{"formula": "Zr3MnO", "sg": "Pm-3m", "xc": "DFT (LDA)", "remark": "another spin order may be lower", "total spin moment [μB/formula unit]": 2.60}
{"formula": "CaY2Br6", "sg": "C2/m", "xc": "rev-vdW-DF2", "total spin moment [μB/formula unit]": 0.00}
{"formula": "Cr1 F6 K1 Li2", "sg": "P-31m", "xc": "r2SCAN+U", "total spin moment [μB/formula unit]": 3.0}
{"formula": "Au1 Pt1 Zn2", "sg": "I4/mmm", "xc": "DFT-PBE", "total spin moment [μB/formula unit]": 0.00}
{"formula": "Au1 Ga2 Ir2 Mn1 Ti2", "sg": "Pmm2", "xc": "DFT-r2SCAN", "total spin moment [μB/formula unit]": 0.00}
{"formula": "MgAl2H8", "sg": "P-3m1", "xc": "r2SCAN+rVV10", "total spin moment [μB/formula unit]": 0.00}
{"formula": "La2MgFeO6", "sg": "C2/m", "xc": "r2SCAN+U", "total spin moment [μB/formula unit]": 0.00}
{"formula": "C2 In1 Mn6 Zn1", "sg": "P4/mmm", "xc": "WC", "remark": "another spin order may be lower", "total spin moment [μB/formula unit]": 9.74}
{"formula": "Fe2 Ni7", "sg": "P-62m", "xc": "DFT-r2SCAN", "total spin moment [μB/formula unit]": 10.5}
{"formula": "Bi2 Br3 Cl1 Sb2", "sg": "Pm", "xc": "r2SCAN+D4", "total spin moment [μB/formula unit]": 0.00}
{"formula": "Eu1 Fe1 Ge3", "sg": "I4mm", "xc": "PBEsol+U", "remark": "another spin order may be lower", "total spin moment [μB/formula unit]": 6.89}
{"formula": "Ca1 F6 Li2 Sr1", "sg": "P21/m", "xc": "DFT-r2SCAN", "total spin moment [μB/formula unit]": 0.00}